Computed values

Sc4SbAs3 [Cmmm] | r²SCAN | bulk modulus B 86 GPa